First-principles data

Task: estimate the r2SCAN+rVV10 result for KLaS2 (R-3m) (at 600 K).
Answer: force from third-order IFCs as % of that from second-order IFCs at classical thermal displacements 29, percentage share of four-phonon interactions in the scattering of heat-conducting phonons 14 and percent of lattice heat conduction due to interband phonon tunneling 5

Q: What does r2SCAN+U give for FeBO₃ (Pnma, No. 62) (at 600 K)?
A: The force from third-order IFCs as % of that from second-order IFCs at classical thermal displacements is 19, the percentage share of four-phonon interactions in the scattering of heat-conducting phonons is 8 and the percent of lattice heat conduction due to interband phonon tunneling is 12.

Q: What does r2SCAN+rVV10 give for Ba₃GaS₄Br (Pnma, No. 62) (at 300 K)?
A: The force from third-order IFCs as % of that from second-order IFCs at classical thermal displacements is 20, the percentage share of four-phonon interactions in the scattering of heat-conducting phonons is 11 and the percent of lattice heat conduction due to interband phonon tunneling is 26.

Q: What does r2SCAN meta-GGA give for CdSO₄ (Cmcm, No. 63) (at 300 K)?
A: The force from third-order IFCs as % of that from second-order IFCs at classical thermal displacements is 12.